r²SCAN run on orthorhombic Ba2MoN2 (space group Pnma) finished: conventional cell volume = 447.2 Å³, number of atoms in the cell = 20
PBE run on monoclinic Hf2B2O7 (space group C2/m) finished: conventional cell volume (22 atoms) = 224.8 Å³, volume per atom = 10.22 Å³